First-principles data

Calculations on valence-band holes in Ba(OH)2·3H2O [Pnma] with HSE06 + SOC (remark: The holes are so heavy that they may hop rather than move in bands, which the calculation assumes) yield a Seebeck coefficient S at T = 600 K and doping concentration 1e+18 cm⁻³ of 809 μV/K, a Seebeck coefficient S at T = 600 K and doping concentration 1e+19 cm⁻³ of 611 μV/K, a Seebeck coefficient S at T = 600 K and doping concentration 1e+20 cm⁻³ of 413 μV/K and a Seebeck coefficient S at T = 600 K and doping concentration 1e+21 cm⁻³ of 216 μV/K. Calculations on valence-band holes in Sr2Cu2S3 [C2/m] with r2SCAN + SOC (remark: The undoped crystal's own electrons and holes change the coefficient by 10 μV/K or more up to 10¹⁸ per cm³ at 900 K, and the second set's often at heavier doping and lower temperature too. Those values hang on the gap, and on giving electrons and holes the same relaxation time. r2SCAN usually makes a gap too narrow. HSE06 gives these bands a gap of 1.84 eV) yield a Seebeck coefficient S at T = 600 K and doping concentration 1e+18 cm⁻³ of 712 μV/K, a Seebeck coefficient S at T = 600 K and doping concentration 1e+19 cm⁻³ of 514 μV/K, a Seebeck coefficient S at T = 600 K and doping concentration 1e+20 cm⁻³ of 320 μV/K and a Seebeck coefficient S at T = 600 K and doping concentration 1e+21 cm⁻³ of 143 μV/K. With HSE06 + SOC, we obtain for conduction electrons in double perovskite Ba2ScNbO6 [Fm-3m] a Seebeck coefficient S at T = 600 K and doping concentration 1e+18 cm⁻³ of -714 μV/K, a Seebeck coefficient S at T = 600 K and doping concentration 1e+19 cm⁻³ of -515 μV/K, a Seebeck coefficient S at T = 600 K and doping concentration 1e+20 cm⁻³ of -320 μV/K and a Seebeck coefficient S at T = 600 K and doping concentration 1e+21 cm⁻³ of -138 μV/K. Calculations on holes in Ca3AsP [P21/c] with r2SCAN + SOC (remark: The undoped crystal's own electrons and holes change the coefficient by 10 μV/K or more up to 10¹⁸ per cm³ at 900 K, and the second set's often at heavier doping and lower temperature too. Those values hang on the gap, and on giving electrons and holes the same relaxation time. r2SCAN usually makes a gap too narrow. HSE06 gives these bands a gap of 1.48 eV) yield a Seebeck coefficient S at T = 600 K and doping concentration 1e+18 cm⁻³ of 663 μV/K, a Seebeck coefficient S at T = 600 K and doping concentration 1e+19 cm⁻³ of 466 μV/K, a Seebeck coefficient S at T = 600 K and doping concentration 1e+20 cm⁻³ of 274 μV/K and a Seebeck coefficient S at T = 600 K and doping concentration 1e+21 cm⁻³ of 126 μV/K. With r2SCAN + SOC, we obtain for conduction electrons in rocksalt terbium mononitride (remark: The undoped crystal's own electrons and holes change the coefficient by 10 μV/K or more up to 10¹⁹ per cm³ at 600 K and up to 10¹⁹ at 900 K, and the second set's often at heavier doping and lower temperature too. Those values hang on the gap, and on giving electrons and holes the same relaxation time. r2SCAN usually makes a gap too narrow. In the DFT code and without spin-orbit coupling, HSE06 gives these bands a gap of 0.79 eV) a Seebeck coefficient S at T = 600 K and doping concentration 1e+18 cm⁻³ of -236 μV/K, a Seebeck coefficient S at T = 600 K and doping concentration 1e+19 cm⁻³ of -289 μV/K and a Seebeck coefficient S at T = 600 K and doping concentration 1e+20 cm⁻³ of -133 μV/K. Calculations on conduction electrons in trirutile lithium hexafluorogermanate with r2SCAN + SOC yield a Seebeck coefficient S at T = 600 K and doping concentration 1e+18 cm⁻³ of -561 μV/K, a Seebeck coefficient S at T = 600 K and doping concentration 1e+19 cm⁻³ of -364 μV/K, a Seebeck coefficient S at T = 600 K and doping concentration 1e+20 cm⁻³ of -178 μV/K and a Seebeck coefficient S at T = 600 K and doping concentration 1e+21 cm⁻³ of -49 μV/K. Calculations on valence-band holes in YTe2 [P4/nmm] with r2SCAN + SOC (remark: The undoped crystal's own electrons and holes change the coefficient by 10 μV/K or more up to 10²⁰ per cm³ at 300 K, up to 10²¹ at 600 K and up to 10²¹ at 900 K, and the second set's often at heavier doping and lower temperature too. Those values hang on the overlap, and on giving electrons and holes the same relaxation time. r2SCAN can close a real gap) yield a Seebeck coefficient S at T = 600 K and doping concentration 1e+20 cm⁻³ of 1 μV/K and a Seebeck coefficient S at T = 600 K and doping concentration 1e+21 cm⁻³ of 0 μV/K. With HSE06 + SOC, we obtain for conduction electrons in Cs2NaVO4 [P2_1/m] a Seebeck coefficient S at T = 600 K and doping concentration 1e+18 cm⁻³ of -744 μV/K, a Seebeck coefficient S at T = 600 K and doping concentration 1e+19 cm⁻³ of -546 μV/K, a Seebeck coefficient S at T = 600 K and doping concentration 1e+20 cm⁻³ of -348 μV/K and a Seebeck coefficient S at T = 600 K and doping concentration 1e+21 cm⁻³ of -156 μV/K.